DFT results

* Hf₅WCo₄ (space group P4/mmm): PBEsol+DMFT γ 42.70 mJ/(mol K²)
* Hf₂Zr₄C₃Sb₃ (space group C2/c): r2SCAN meta-GGA E_above_hull 58 meV per atom, cohesive energy (E_coh) 6.38 eV per atom, DOS at EF 0.46 per eV per atom, γ_band 13.0 mJ/(mol K²), crystallographic density Dx 8.73 g/cc, ΔHf (incl. SOC) -0.881 eV per atom
* AuSiTe (space group Pnma): r2SCAN+rVV10 E_above_hull 73 meV per atom, cohesive energy (E_coh) 3.69 eV per atom, DOS at EF 0.19 per eV per atom, γ_band 1.32 mJ/(mol K²), crystallographic density Dx 7.53 g/cc, ΔHf (incl. SOC) 0.021 eV per atom
* V₃AuN (space group P4/mmm), lattice fixed to that of Mn₃AuN: PBEsol+DMFT γ 20.720 mJ/(mol K²)
* La₂Mg₃N₄ (space group P2₁/m): PET-MAD, harmonic, on a structure that the potential relaxed and DFT didn't ω_upper/ω_lower of the lowest phonon gap (MLIP, 1 if none) 1, EZP (ML potential) 57.8 meV per atom, S_vib (298 K, MLIP) 191.7 J/(mol K)
* Cr₂Ir (space group Fd-3m), (001)-plane biaxial strain: -0.5%: PBEsol+DMFT γ 6.783 mJ/(mol K²)
* Zr₂WAl₃ (space group R-3m): r2SCAN meta-GGA E_above_hull 61 meV per atom, cohesive energy (E_coh) 5.45 eV per atom, DOS at EF 0.68 per eV per atom, γ_band 9.66 mJ/(mol K²), crystallographic density Dx 6.92 g/cc, ΔHf (incl. SOC) -0.424 eV per atom
* sillimanite-type LiZn(SO₄)F: r2SCAN meta-GGA heat capacity at 50 K and constant volume 24.0 J/(mol K), heat capacity at 100 K and constant volume 62.4 J/(mol K), heat capacity at 200 K and constant volume 112.0 J/(mol K), heat capacity at 298 K and constant volume 139.2 J/(mol K), heat capacity at 600 K and constant volume 176.0 J/(mol K), heat capacity at 1000 K and constant volume 189.6 J/(mol K)
* Ba₂IrCu (space group Amm2): r2SCAN meta-GGA E_above_hull 68 meV per atom, cohesive energy (E_coh) 3.90 eV per atom, DOS at EF 0.24 per eV per atom, γ_band 2.28 mJ/(mol K²), crystallographic density Dx 7.42 g/cc, ΔHf (incl. SOC) -0.110 eV per atom
* YScZn₁₇ (space group R3m): r2SCAN meta-GGA E_above_hull 2 meV per atom, cohesive energy (E_coh) 1.99 eV per atom, DOS at EF 0.22 per eV per atom, γ_band 9.9 mJ/(mol K²), crystallographic density Dx 7.17 g/cc
* Hf₈Sn (space group I4/mmm): r2SCAN meta-GGA E_above_hull 20 meV per atom, cohesive energy (E_coh) 6.13 eV per atom, DOS at EF 1.01 per eV per atom, γ_band 21.42 mJ/(mol K²), crystallographic density Dx 12.9 g/cc, ΔHf (incl. SOC) -0.109 eV per atom
* Ni₄SiAs₃ (space group P-6m2): PBEsol+DMFT γ 8.072 mJ/(mol K²)